DFT results

When Ba3SrCu4O6 (space group P1) is calculated with DFT (PBEsol), the ΔH_mix relative to Ba2Cu2O3 (C2/m) and Sr2Cu2O3 (C2/m) is 2.777 meV/atom.